First-principles data

Within r2SCAN+rVV10 with HSE06 band edges, orthorhombic ScAlO₃(100) with a SiO₂(100) (I4̄2d) overlayer is found to have a valence-band offset (SiO₂ minus ScAlO₃) of -1.93 eV and a conduction-band offset (SiO₂ minus ScAlO₃) of -0.63 eV.